trigonal Sc5Ti3Mo2B14C3 [No. 156], partner: Cu(001) | r2SCAN+rVV10 | work of adhesion to Cu(001) by r2SCAN+rVV10 4.50 J/m²